Ti4TaNb2 in P-1 by DFT-r2SCAN → resistivity × MFP, worst axis 11.1 ×10⁻¹⁶ Ω m²
hexagonal B1 O9 Tb3 W1 in P63, N_O center, site 6c at 0.13 0.62 0.22 by r²SCAN with HSE06 band edges (remark: 4f levels left out) → (+2/+3) thermodynamic transition level below the conduction band edge 4.30 eV, (+1/+2) thermodynamic transition level above the valence band edge 1.73 eV, (+1/+2) thermodynamic transition level below the conduction band edge 3.13 eV, (0/+1) thermodynamic transition level above the valence band edge 1.84 eV, (0/+1) thermodynamic transition level below the conduction band edge 3.02 eV
monoclinic ordered Cs1.5Rb0.5TlF3 in C2/m by DFT-r2SCAN → ΔHf -2.51 eV/atom
Si (silicon), (Al_Si + N_Si) complex by DFT-r2SCAN → ΔE relative to the closest pair (lowest found, q = 0, d = 3.85 Å) 1.17 eV, ΔE relative to the closest pair (lowest found, q = 0, d = 4.52 Å) 1.37 eV, ΔE relative to the closest pair (lowest found, q = 0, d = 5.45 Å) 1.37 eV
tetragonal Al1 C1 Fe2 Pt1 in P4/mmm, on the lattice of Fe2NiAlC by DFT-HSE06 → net magnetic moment μ 1.00 μB/atom
cubic Ac2 O7 Pu2 in Fd-3m by r²SCAN+U → Vzz(Ac) -29.1 ×10²¹ V/m², EFG asymmetry parameter η at the Ac site 0.24
hexagonal Co3 Mg2 O8 in P63mc by r²SCAN+U and HSE06 → maximum thickness-shear electromechanical coupling coefficient k² 0.8 %, largest effective e31 of a substrate-clamped film 0.29 C/m2, energy-harvesting figure of merit FOM_max 1.4 GPa
Y4AgZn in P4/mmm by DFT-r2SCAN → bulk modulus B0 54 GPa
monoclinic Al3 F12 Na1 Rb2 in P21/m by r²SCAN shifted to the HSE06 gap → n∞ 1.38, high-frequency relative permittivity 1.90, real refractive index (589 nm) 1.38, optical anisotropy Δn in the long-wavelength limit 0.003, birefringence at 589 nm 0.003, V-number 130
hexagonal Ga1 Mg2 in P-62m by DFT-PBEsol → DOS within ~0.2 eV of EF 0.314 states/eV per atom
triclinic C24H24N2O2 in P-1 by r²SCAN+rVV10 → ΔHf -0.08 eV/atom
triclinic C16 S2 Te1 in P1 by r²SCAN+rVV10 → G-modulus 70 GPa, modulus of elasticity in tension 169 GPa
chalcopyrite MgSnSb2, C_Sb center by r²SCAN+rVV10 with HSE06 band edges → (−1/0) thermodynamic transition level above the valence band edge 0.02 eV, (−1/0) thermodynamic transition level below the conduction band edge 1.00 eV
tetragonal Bi4 Se1 Y5 in I4/m, (110) slab, Bi termination above Y and, on the other side, YBi termination above YBi by r²SCAN+rVV10 → surface energy γ̄ (mean of top and bottom surfaces) 0.94 J/m2, mean tensile surface stress τ (in-plane average) 0.9 N/m
orthorhombic Mn5 Pt1 in Cmmm by DFT-PBEsol (remark: doubtful) → ΔHf -0.12 eV/atom
TiAlNb2C4 in P-1 by DFT-r2SCAN → length of lattice vector a 3.108 angstrom, unit-cell parameter b 5.355 angstrom, unit-cell parameter c 5.397 angstrom